Crystal  Symmetry  Theory  Unit cell volume (Z = 2) [Å³]  Volume per atom [Å³]
N3 Nb1 Ti2  I4/mmm  r2SCAN  119.7  9.973